We ran r2SCAN meta-GGA on orthorhombic perovskite strontium metaplumbate and found that its unit cell volume (20 atoms) is 295.8 Å³ and its volume per atom is 14.79 Å³.